{"compound": "skutterudite BaPt4Ge12", "system": "Ba diffusion via vacancies, path: the easiest", "method": "r²SCAN on a learned potential's paths", "Em [eV]": 4.13}
{"compound": "zircon-type ZrSiO4", "system": "S_i diffusion, q = -2", "method": "HSE06", "remark": "In r2SCAN a form with the displaced host atom further from the guest, or the host further rearranged, lies up to 0.7 eV below the lowest compact form", "Em along [0 0 1] [eV]": 0.36}